DFT results

We ran r2SCAN+rVV10 on R-3m PdCoO2(0001) on F-43m ZnS(111)A and found that its minimum interfacial distance is 2.39 Å and its interface dipole potential is 0.86 eV.
When Im-3m Fe(110) on Fm-3m BaF2(110) is calculated with r2SCAN+rVV10, the minimum interfacial distance is 2.14 Å and the interface dipole potential is 3.00 eV.
When P63mc MoN(10-10) on Pmc21 InGaN2(100) [wurtzite (11-20)] is calculated with r2SCAN+rVV10, the minimum interfacial distance is 1.86 Å and the interface dipole potential is 1.14 eV.
When Sb2Te(0001) deposited on Rb2PbCl6(111) is calculated with r2SCAN+rVV10, the minimum interfacial distance is 2.74 Å and the interface dipole potential is -1.82 eV.
When TiSi(001) deposited on Bi2O2Se(112) is calculated with r2SCAN+rVV10, the minimum interfacial distance is 1.90 Å.
We ran r2SCAN+rVV10 on I4/mmm TiAl3(001) on P-3m1 Mg3Sb2(0001) and found that its minimum interfacial distance is 2.80 Å and its interface dipole potential is 1.53 eV.
When SiO2(001) [I-42d] deposited on rhombohedral InSe(0001) is calculated with r2SCAN+rVV10, the minimum interfacial distance is 2.10 Å.
When Fm-3m LaS(100) on Fm-3m Mg2Sn(111) is calculated with r2SCAN+rVV10, the minimum interfacial distance is 2.54 Å and the interface dipole potential is -1.06 eV.
When Fm-3m Cu(110) on R-3c RhF3(10-14) is calculated with r2SCAN+rVV10, the minimum interfacial distance is 2.03 Å and the interface dipole potential is -2.73 eV.
We ran r2SCAN+rVV10 on Mo3Si(100) deposited on GeS(001) and found that its minimum interfacial distance is 2.32 Å and its interface dipole potential is -0.70 eV.
When V3Sn(111) deposited on Li2Te(111) is calculated with r2SCAN+rVV10, the minimum interfacial distance is 2.75 Å and the interface dipole potential is 1.48 eV.
When LaZn5(0001) deposited on RuAl2(001) is calculated with r2SCAN+rVV10, the minimum interfacial distance is 2.60 Å and the interface dipole potential is 0.27 eV.
We ran r2SCAN+rVV10 on Rh(110) deposited on Ta3N5(001), fit 2 and found that its minimum interfacial distance is 1.97 Å and its interface dipole potential is 0.773 eV.
We ran r2SCAN+rVV10 on Ag(111) deposited on RbNdO2(10-14) and found that its minimum interfacial distance is 2.34 Å and its interface dipole potential is 2.20 eV.
When Cmcm Y3Ge4(001) on Fm-3m GeTe(100) is calculated with r2SCAN+rVV10, the minimum interfacial distance is 2.60 Å and the interface dipole potential is -1.19 eV.
We ran r2SCAN+rVV10 on W2B(001) deposited on Sr2Sn(001) and found that its minimum interfacial distance is 2.91 Å and its interface dipole potential is 2.86 eV.
When Fm-3m Au(111) on Pbca ZnAs(010), fit 2 is calculated with r2SCAN+rVV10, the minimum interfacial distance is 2.52 Å and the interface dipole potential is 0.627 eV.
We ran r2SCAN+rVV10 on CoSi2(111) deposited on Mo2N(101) and found that its minimum interfacial distance is 2.40 Å and its work function of CoSi2 minus that of Mo2N is 1.48 eV.
When CuSe2(010) deposited on InGaAs2(100) [zincblende (110)] is calculated with r2SCAN+rVV10, the minimum interfacial distance is 2.43 Å and the interface dipole potential is 0.655 eV.
We ran r2SCAN+rVV10 on Ir3Si(001) deposited on CaHCl(001) and found that its minimum interfacial distance is 2.54 Å and its interface dipole potential is 0.835 eV.
When NbAs(103) deposited on ZnCN2(110) is calculated with r2SCAN+rVV10, the minimum interfacial distance is 2.23 Å and the interface dipole potential is -0.46 eV.
When CuMnAs(001) deposited on BaTiF6(10-10) is calculated with r2SCAN+rVV10, the minimum interfacial distance is 2.06 Å and the interface dipole potential is 0.44 eV.
We ran r2SCAN+rVV10 on NbP(103) deposited on CaS(100), fit 2 and found that its minimum interfacial distance is 2.69 Å and its interface dipole potential is 1.33 eV.
When Pm-3m TmTl(110) on R-3m GeSb2Te4(0001) is calculated with r2SCAN+rVV10, the minimum interfacial distance is 2.96 Å and the interface dipole potential is -0.306 eV.